tetragonal HfZrPdZn intermetallic (space group P4mm); r2SCAN; 5d-projected local density of states at the Fermi level per eV per hafnium atom 0.86; 4d-projected local density of states at the Fermi level per eV per zirconium atom 1.10; 4d-projected local density of states at the Fermi level per eV per palladium atom 0.27; 3d-projected local density of states at the Fermi level per eV per zinc atom 0.012
trigonal Fe$_3$Co$_2$Ni$_5$ intermetallic (space group P3m1); r2SCAN; magnetic moment 1.49 Bohr magnetons per atom
rhombohedral gold carbide (Au$_3$C) (space group R$\bar{3}$m); MS-B86bl; density of electronic states g(E) within roughly 0.4 eV on either side of the Fermi level 0.437 states/eV per atom
tetragonal Hf$_4$WIn$_3$ intermetallic (space group P4/mmm); PBEsol; volume 20.4 Å3/atom
Y3Ni2Sn3 (space group Cmcm), 119Sn Mössbauer spectrum; r2SCAN; mean isomer shift δ with respect to CaSnO$_3$ or SnO$_2$ 1.72 mm/s
trigonal francium rubidium mercury fluoride (Fr$_3$RbHg$_2$F$_9$) (space group P$\bar{3}$m1); HSE06; calculated spin-resolved band gap (one channel) 4.32 eV
Li6VCl8 (space group Fm-3m); r2SCAN+U and HSE06; largest ω$_{LO}$ among the polar modes 372 cm^-1
monoclinic Sc$_2$Ru$_3$Al$_2$ intermetallic (space group C2/m), 99Ru Mössbauer spectrum; r2SCAN; ⟨δ⟩ relative to Ru metal -0.20 mm/s